Computed values

DFT-r2SCAN run on intermetallic Sc₅Al₂ (R-3m) finished: mean Bader basin volume (Sc) = 16.3 Å³, mean Bader basin volume (Al) = 34.5 Å³